Calculations on tetragonal Sr2YAgF8 (space group #139) with r2SCAN+D3(BJ)-ATM yield a unit cell volume (24 atoms) of 362.0 Å³.
Calculations on cubic TiCr2Mn (space group #216) with optB88-vdW yield a unit cell volume of 193.7 Å³ and a number of atoms in the cell of 16.
With PET-MAD-S 1.6 (machine-learned potential), we obtain for hexagonal TaSiC2 (space group #186) a unit cell volume of 98.13 Å³ and a number of atoms in the cell of 8.
With MACE-MPA-0 (machine-learned potential), we obtain for Ta5NbC3 (space group P3m1) a unit cell volume (9 atoms) of 124.7 Å³.
With r2SCAN+rVV10, we obtain for Cs2PdBr2F2 (space group Pmm2) a volume of the conventional unit cell of 211.4 Å³ and a number of atoms in the cell of 7.
Calculations on β-H2CdO2 with LDA yield a cell volume V of 44.56 Å³ and a number of formula units Z of 1.
Calculations on triclinic Au2O3Se3S (space group #1) with r2SCAN+rVV10 yield a conventional cell volume (72 atoms) of 1433 Å³.
Calculations on rhombohedral Ti8PbSi3N4 (space group #166) with MACE-MPA-0 (machine-learned potential) yield a cell volume (hexagonal axes, 48 atoms) of 636.2 Å³.
With r2SCAN+rVV10, we obtain for cubic trilithium hexafluorogallate (Li3GaF6) (space group #206) a unit-cell volume of 790.4 Å³ and a number of atoms in the cell of 80.
Calculations on rhombohedral RbK2Ag3Bi2 (space group #166) with r2SCAN yield a cell volume (hexagonal axes, Z = 3) of 788.6 Å³.
With PBE, we obtain for tetragonal Pb2NbRuO6 (space group #123) a conventional cell volume of 131.8 Å³, a number of formula units Z of 1 and a volume per atom of 13.18 Å³.
Calculations on rhombohedral Co7Pd2S8 (space group #160) with r2SCAN yield a volume of the unit cell (hexagonal axes, 51 atoms) of 769.6 Å³ and a volume per atom of 15.09 Å³.